## rhombohedral SrY2Al9 (space group R-3m)
r2SCAN results
partial DOS of Sr 4d states at EF per eV and Sr atom: 0.29
partial DOS of Y 4d states at EF per eV and Y atom: 0.52
partial DOS of Al 3p states at EF per eV and Al atom: 0.21

## monoclinic Au2InSb (space group Pm)
r2SCAN results
partial DOS of Au 5d states at EF per eV and Au atom: 0.098
partial DOS of In 5s states at EF per eV and In atom: 0.14
partial DOS of In 5p states at EF per eV and In atom: 0.35
partial DOS of Sb 5s states at EF per eV and Sb atom: 0.057
partial DOS of Sb 5p states at EF per eV and Sb atom: 0.57

## hexagonal LaPdSb (space group P63mc)
r2SCAN+rVV10 results
partial DOS of La 5d states at EF per eV and La atom: 0.27
partial DOS of La 4f states at EF per eV and La atom: 0.013
partial DOS of Pd 4d states at EF per eV and Pd atom: 0.036
partial DOS of Sb 5s states at EF per eV and Sb atom: 0.002
partial DOS of Sb 5p states at EF per eV and Sb atom: 0.024

## tetragonal TaPt14Cu (space group P4/mmm)
r2SCAN results
partial DOS of Ta 5d states at EF per eV and Ta atom: 0.48
partial DOS of Pt 5d states at EF per eV and Pt atom: 1.12
partial DOS of Cu 3d states at EF per eV and Cu atom: 0.37

## tetragonal LaAu2ZnGe (space group I-4m2)
r2SCAN results
partial DOS of La 5d states at EF per eV and La atom: 0.79
partial DOS of La 4f states at EF per eV and La atom: 0.11
partial DOS of Au 5d states at EF per eV and Au atom: 0.083
partial DOS of Zn 3d states at EF per eV and Zn atom: 0.008
partial DOS of Ge 4s states at EF per eV and Ge atom: 0.037
partial DOS of Ge 4p states at EF per eV and Ge atom: 0.33

## rhombohedral Ag3Bi3InSe8 (space group R-3m)
r2SCAN+rVV10 results
partial DOS of Ag 4d states at EF per eV and Ag atom: 0.19
partial DOS of Bi 6s states at EF per eV and Bi atom: 0.12
partial DOS of Bi 6p states at EF per eV and Bi atom: 0.051
partial DOS of In 5s states at EF per eV and In atom: 0.008
partial DOS of In 5p states at EF per eV and In atom: 0.012
partial DOS of Se 4p states at EF per eV and Se atom: 0.37

## cubic RhCu7 (space group Fm-3m)
r2SCAN results
partial DOS of Rh 4d states at EF per eV and Rh atom: 0.81
partial DOS of Cu 3d states at EF per eV and Cu atom: 0.18

## monoclinic LuY3S4 (space group C2/m)
r2SCAN results
partial DOS of Lu 5d states at EF per eV and Lu atom: 0.58
partial DOS of Lu 4f states at EF per eV and Lu atom: 0.003
partial DOS of Y 4d states at EF per eV and Y atom: 0.76
partial DOS of S 3p states at EF per eV and S atom: 0.076

## Sr2Au3 (space group Cmcm)
r2SCAN results
partial DOS of Sr 4d states at EF per eV and Sr atom: 0.42
partial DOS of Au 5d states at EF per eV and Au atom: 0.043

## hexagonal WH (space group P63/mmc)
r2SCAN results
partial DOS of W 5d states at EF per eV and W atom: 0.55
partial DOS of H 1s states at EF per eV and H atom: 0.007

## tetragonal Mg2NiPd (space group P4/mmm)
r2SCAN results
partial DOS of Ni 3d states at EF per eV and Ni atom: 0.35
partial DOS of Pd 4d states at EF per eV and Pd atom: 0.095

## cubic Zr6Pt7Ga16 (space group Fm-3m)
r2SCAN results
partial DOS of Zr 4d states at EF per eV and Zr atom: 0.57
partial DOS of Pt 5d states at EF per eV and Pt atom: 0.17
partial DOS of Ga 4s states at EF per eV and Ga atom: 0.046
partial DOS of Ga 4p states at EF per eV and Ga atom: 0.17

## CoAu5Zn6 (space group C2/m)
r2SCAN results
partial DOS of Co 3d states at EF per eV and Co atom: 0.33
partial DOS of Au 5d states at EF per eV and Au atom: 0.044
partial DOS of Zn 3d states at EF per eV and Zn atom: 0.005

## tetragonal La2NiIr3Sb4 (space group P-4m2)
r2SCAN results
partial DOS of La 5d states at EF per eV and La atom: 0.75
partial DOS of La 4f states at EF per eV and La atom: 0.13
partial DOS of Ni 3d states at EF per eV and Ni atom: 0.90
partial DOS of Ir 5d states at EF per eV and Ir atom: 0.59
partial DOS of Sb 5s states at EF per eV and Sb atom: 0.058
partial DOS of Sb 5p states at EF per eV and Sb atom: 0.31

## tetragonal UPS (space group P4/nmm)
r2SCAN results
partial DOS of U 6d states at EF per eV and U atom: 0.11
partial DOS of U 5f states at EF per eV and U atom: 1.03
partial DOS of P 3p states at EF per eV and P atom: 0.14
partial DOS of S 3p states at EF per eV and S atom: 0.049

## tetragonal La2Pt4SnSb3 (space group P-4m2)
r2SCAN results
partial DOS of Sb 5p states at EF per eV and Sb atom: 0.33